the RPA on parting layers (on PBEsol's orbitals, with r2SCAN+D4's spacing and relaxation) predicts that dehydroxylated pyrophyllite (Al2Si4O11) (space group P-1) has an exfoliation energy by the RPA of 8.0 meV/Å².